Computed values

With MEAM (force field), we obtain for TiNi3 (P63/mmc, hexagonal) a relative energy E_rel (reference: I4/mmm structure) of -30.78 meV/atom.